When ordered Cd0.75Zn0.25Te (space group P-43m) is calculated with r²SCAN and r²SCAN+rVV10 (remark: signs depend on the cell's orientation), the electro-optical coefficient r41 is -5.09 pm/V.
We ran r²SCAN and r²SCAN+rVV10 on ordered Hf0.5Ti0.5S3 (space group Pm) (remark: signs depend on the cell's orientation) and found that its electro-optical coefficient r31 is -0.17 pm/V, its electro-optical coefficient r11 is 0.17 pm/V, its electro-optical coefficient r53 is -0.11 pm/V and its electro-optical coefficient r21 is 0.01 pm/V.
We ran r2SCAN meta-GGA on Ba3SrSi8O8N8 (space group P1) (remark: signs depend on the cell's orientation) and found that its electro-optical coefficient r23 is -0.16 pm/V, its electro-optical coefficient r11 is 0.15 pm/V, its electro-optical coefficient r42 is -0.12 pm/V, its electro-optical coefficient r22 is 0.09 pm/V, its electro-optical coefficient r63 is -0.08 pm/V and its electro-optical coefficient r52 is 0.06 pm/V.
When In2SnTe4 (space group I-4) is calculated with r²SCAN and r²SCAN+rVV10 (remark: signs depend on the cell's orientation), the electro-optical coefficient r41 is -18.6 pm/V, the electro-optical coefficient r63 is -4.97 pm/V, the electro-optical coefficient r51 is -2.38 pm/V and the electro-optical coefficient r13 is -0.85 pm/V.
We ran r2SCAN meta-GGA on BaSr3Zr4O12 (space group Pm) (remark: signs depend on the cell's orientation) and found that its electro-optical coefficient r21 is -0.23 pm/V, its electro-optical coefficient r23 is 0.23 pm/V, its electro-optical coefficient r53 is -0.23 pm/V and its electro-optical coefficient r13 is -0.09 pm/V.